Computed values

Compound & Symmetry & Method & Result \\
\hline
hexagonal CsDyO$_{2}$ & P6$_{3}$/mmc, hexagonal & r²SCAN & unit cell volume 147.3 Å³; number of formula units Z 2 \\
tetragonal CaCdN & P4/nmm, tetragonal & r²SCAN & volume of the unit cell (Z = 2) 105.3 Å³ \\